| crystal | space group | system | method | result |
|---|---|---|---|---|
| chalcopyrite ZnSnP2 | I-42d | As substituting for Zn, 1 in 8 | r²SCAN | substitution energy 3.34 eV |
| Mn₅SiC | Cmcm, No. 63 | - | r²SCAN | imaginary dielectric function ε2 (interband only) at 3 eV 16; imaginary dielectric function ε2 (interband only) at 5 eV 9.5 |